First-principles data

an estimate of the branch point (r2SCAN) gives ordered Mg0.5Zn0.5S (I-42d) a charge neutrality level above the VBM of 2.04 eV.

an estimate of the branch point (r2SCAN+rVV10) gives In2AlN3 (Cmc2_1) a charge neutrality level above the VBM of 1.84 eV.